Crystal & Space group & Method & Result \\
\hline
VRuTe3 & R-3 & PET-OMat-S (machine-learned potential) & unit-cell volume (hexagonal axes) 703.4 Å³; number of atoms in the cell 30 \\
tetragonal InAl₄Sb₅ & I-4 & LDA & volume of the unit cell (20 atoms) 593.3 Å³ \\
tetragonal HfTiO₄ & I-4m2 & PET-OMat-S (machine-learned potential) & volume of the unit cell (12 atoms) 155.2 Å³; volume per atom 12.94 Å³ \\
B1 ScSb & - & LDA & volume of the conventional unit cell 190.4 Å³; number of formula units Z 4 \\
tetragonal Gd₄O₅ & I4cm & r²SCAN & conventional cell volume 1269 Å³; number of formula units Z 8; volume per atom 17.62 Å³ \\
beta-LiAl & Fd-3m & r²SCAN & unit cell volume (Z = 8) 255.2 Å³; volume per atom 15.95 Å³ \\
tetragonal TiNi₅As & P4/mmm & vdW-DF2 & conventional cell volume 95.99 Å³; number of atoms in the cell 7 \\
cubic NbO & Fm-3m & r²SCAN & unit-cell volume 90.56 Å³; number of atoms in the cell 8 \\
rhombohedral NaLiYScSeS₃ & R-3m & r²SCAN & conventional cell volume (hexagonal axes, 48 atoms) 1006 Å³ \\
Ca2GeN2 & P42/mbc & r²SCAN & unit cell volume 624.4 Å³; number of formula units Z 8; volume per atom 15.61 Å³ \\
cubic Ba₂ScTeO₆ & Fm-3m & r²SCAN & cell volume V 577.6 Å³; number of formula units Z 4; volume per atom 14.44 Å³ \\
trigonal RuCoNiSi₆ & P3m1 & PBE & volume of the conventional unit cell 123.9 Å³; number of atoms in the cell 9 \\
monoclinic Li₂ZnSi₂O₆ & P2 & PBE+D3 & unit cell volume 141.3 Å³; number of formula units Z 1; volume per atom 12.85 Å³ \\
tetragonal YMoO₄ & I4₁/amd & r2SCAN+rVV10 & cell volume V 339.6 Å³; number of formula units Z 4 \\
orthorhombic LiAlTiO₄ & Imma & r²SCAN & unit cell volume (28 atoms) 273.0 Å³ \\
orthorhombic RbO₂ & Immm & r²SCAN & unit-cell volume (6 atoms) 117.7 Å³ \\
stannite Ag₂ZnSiSe₄ & - & SevenNet-0 (machine-learned potential) & volume of the unit cell (Z = 2) 402.2 Å³; volume per atom 25.14 Å³ \\
tetragonal Au₅Cu₃ & P4/mmm & EAM (force field) & cell volume 120.6 Å³; number of atoms in the cell 8 \\
monoclinic GeSi₂Te₅ & P2₁/c & HSE06+D3 & unit cell volume (32 atoms) 940.8 Å³ \\
Li2TaNbO6 & R-3 & PBE & conventional cell volume (hexagonal axes, 30 atoms) 325.6 Å³ \\
trigonal Zn₂STe & P3m1 & PBEsol+D3 & conventional cell volume 90.91 Å³; number of formula units Z 1 \\
trigonal Ba₃SrNb₂O₉ & P-3m1 & r²SCAN & cell volume V 235.1 Å³; number of formula units Z 1; volume per atom 15.67 Å³ \\
hexagonal LiAgSn & P6₃/mmc & PBE & cell volume 121.1 Å³; number of formula units Z 2 \\
orthorhombic Hf₃WSi₈ & Amm2 & PBEsol & unit cell volume 368.5 Å³; number of formula units Z 2 \\